Computed values

PbHf0.25Ge0.75O3/NaSbO3 on SrGeO3(001) by a dielectric-dependent hybrid + spin-orbit coupling => hole barrier from the first layer into the second 1.98 eV, computed first layer's gap 3.05 eV, computed second layer's gap 4.03 eV
Se1 Te2 Zn3 [Cc] by HSE06 => computed least direct gap 2.16 eV, computed band gap with spin-orbit coupling 1.92 eV
Zr3GeO8 [I-42m] by a calculation of effective masses (r2SCAN on HSE06's structure, without spin-orbit coupling) => distance from the electrons' edge to the other spin's 0.00 eV, electrons' distance to the next band at their edge 0.16 eV, holes' least distance to the next band, among the states near their edge 0.00 eV, hole mass in the lightest direction 2.29 mₑ, hole mass in the heaviest direction 2.83 mₑ, distance from the holes' edge to the other spin's 0.00 eV
C2 Cl5 Pu4 [Immm] by r2SCAN => magnetic moment 0.99 μB/atom
La3RhO6 [R-3] by r2SCAN => energy above hull 61 meV/atom, cohesive energy 6.40 eV/atom, density 6.60 g/cm³
Se6 Sn1 Tl2 U2 [C2/m] by r2SCAN+rVV10 => largest spin moment within a sphere 2.05 μB
N2 O3 Zr3 [Cmc2₁] by r2SCAN => electron effective mass 1.40 m_e
Hf1 Nb1 Sc1 [P4/nmm] by r2SCAN => reflectance (450 nm) 46 %, reflectance (550 nm) 50 %, reflectance (633 nm) 56 %, reflectance (650 nm) 57 %
orthorhombic Rb₂S₅(001)/monoclinic HgCdO₂(100) heterostructure by r2SCAN+rVV10 with HSE06 band edges => valence offset (film less substrate) 0.529 eV, conduction offset (film less substrate) 1.44 eV
Ag2 Mg1 Sr1 [P6₃/mmc] by r2SCAN => magnetic moment 0.00 μB/atom
Ce1 S4 Sm1 Tl2 [P2/m] by HSE06 (remark: 4f levels left out) => computed band gap 2.30 eV
Cu3 In1 [I4/mmm] by r2SCAN => absorption of a small sphere in water (400 to 700 nm) 23 μm²/μm³, absorption of a small sphere in water (700 to 1350 nm) 1.2 μm²/μm³